La3Sc5 (Cmmm, #65) was studied in r2SCAN, where its shear modulus equals 22.6 GPa, its Young's modulus equals 56.8 GPa, its Poisson ratio equals 0.26, its density equals 4.60 g/cm³, its hydrostatic bulk modulus equals 39.1 GPa and its universal anisotropy index equals 4.8. Within r²SCAN with HSE06 band edges, substitutional Zr on the In site (Zr_In) in corundum-type In2O3 (R-3c, #167) (in the growth that favours it most) (remark: Its formation energy is below zero at every Fermi level, so either the crystal takes up this defect in bulk, or a competing phase that would limit it isn't listed) is found to have a formation energy with Fermi level at valence band top (charge +1) of -2.91 eV and a formation energy with Fermi level at valence band top (charge 0) of -0.19 eV. The 99Ru Mössbauer spectrum of CsCdRuBr6 (C2) was studied in r²SCAN+rVV10, where its isomer shift against Ru metal (Ru) equals -0.69 mm/s, its quadrupole coupling (Ru) equals 1.28 mm/s, its field gradient Vzz (Ru) equals 16.6 ×10²¹ V/m² and its field gradient's asymmetry (Ru) equals 0.38. ZnGa3ON3 (P1) was studied in r²SCAN + spin-orbit coupling, where its undoped Seebeck coefficient (900 K) equals -748 μV/K.